Simulation summary

Compound & Symmetry & Functional & Result \\
\hline
Mo₂WAl & Fm-3m, No. 225 & EAM (force field) & cell volume (16 atoms) 261.9 Å³; volume per atom 16.37 Å³ \\
Cu₂RuPtZn & C2, No. 5 & HSE & cell volume 266.7 Å³; number of atoms in the cell 20 \\
Bi₂AsSeCl & I-4m2, No. 119 & GGA-PBEsol & cell volume 269.6 Å³; number of atoms in the cell 10 \\
BaCuTeF & P4/nmm, No. 129 & DFT-LDA & unit cell volume (Z = 2) 170.7 Å³; volume per atom 21.34 Å³ \\
MoCoGaC & P-3m1 & r2SCAN+rVV10 & cell volume V (Z = 2) 92.96 Å³ \\
Ni₄Ga₃Ge & P4/mmm, No. 123 & GGA-PBEsol & unit-cell volume 96.10 Å³; number of formula units Z 1 \\
Cs₃Br₂Cl & Cmcm, No. 63 & DFT-LDA & conventional cell volume (Z = 4) 954.8 Å³ \\
ZrSeTe & P3m1, No. 156 & rev-vdW-DF2 & unit cell volume (9 atoms) 246.9 Å³; volume per atom 27.43 Å³ \\